DFT results

When Sr2Mg6Au3 in P-62m is calculated with DFT (r2SCAN), the unscreened plasma energy of the conduction electrons is 4.62 eV, the smallest eigenvalue of the unscreened plasma frequency tensor is 4.15 eV, the lowest plasmon excitation energy is 9.68 eV, the localized surface plasmon resonance quality factor −ε$_1$/ε$_2$ at 633 nm is 2.0, the solar-weighted absorptance of an optically thick sample is 20 % and the fraction of daylight transmitted by a 10-nm-thick film is 41 %. We ran r2SCAN+rVV10 on Ag1 Ba1 Pt1 Sb2 in P4/nmm, no. 129 and found that its unscreened plasma energy of the conduction electrons is 3.87 eV, its smallest eigenvalue of the unscreened plasma frequency tensor is 2.68 eV, its lowest plasmon excitation energy is 11.97 eV, its solar-weighted absorptance of an optically thick sample is 49 %, its fraction of daylight transmitted by a 10-nm-thick film is 43 % and its spectral extent of optical hyperbolicity is 0.00 eV.